Task: estimate the r2SCAN+rVV10 result for a bcc chromium(110)/cubic cadmium sulfide (110) stack.
Answer: shortest film–substrate distance 2.38 Å and interface dipole 0.530 eV